Computed values

Calculations on Pd2Si on Ga2AsSb(001) with r2SCAN with HSE06 band edges (remark: this method failed a lab check: a barrier's change between two contacts on one III–V crystal; this method failed a lab check: a barrier's change between two nitrides or other such compounds on Si or Ge) yield an electron barrier of 0.156 eV and a hole barrier of 0.255 eV. Calculations on CoSi2 on H-terminated diamond(111) with r2SCAN with HSE06 band edges (remark: this method failed its lab check) yield an electron barrier of 4.80 eV and a hole barrier of 0.50 eV. Calculations on tetragonal MoSi₂(001) on rhombohedral AgScO₂(01-12), lattice match 2 with r2SCAN+rVV10 with HSE06 band edges (remark: this method failed a lab check: a barrier's change between two metals on one substrate) yield an electron barrier of 1.01 eV and a hole barrier of 2.51 eV. Calculations on H-phase Ti₂AlN(0001) on cubic ZnSe(111)A with r2SCAN+rVV10 with HSE06 band edges (remark: this method failed a lab check: a barrier's change between two metals on one substrate) yield an electron barrier of 0.148 eV and a hole barrier of 2.19 eV. With r2SCAN with hybrid band edges, we obtain for 1L MoS₂ covered by Dy₀.₈Al₀.₂O₁.₅ (remark: a learned potential made the glass; this method failed its lab check; 4f levels left out) an electron barrier of 3.401 eV and a hole barrier of 0.244 eV. With r2SCAN with HSE06 band edges, we obtain for Re2P on 3C-SiC(001) (remark: this method failed its lab check) an electron barrier of 0.37 eV and a hole barrier of 1.85 eV. With r2SCAN+rVV10 with HSE06 band edges, we obtain for bct In(101) on hexagonal MgTe(10-10) (remark: this method failed a lab check: a barrier's change between two metals on one substrate) an electron barrier of 1.60 eV and a hole barrier of 1.51 eV. With r2SCAN+rVV10 with HSE06 band edges, we obtain for 1L SnSe₂ on a ZrSiS electrode (remark: this method failed a lab check: a barrier's change between two contacts, against spectra) an electron barrier of 0.213 eV and a hole barrier of 1.222 eV.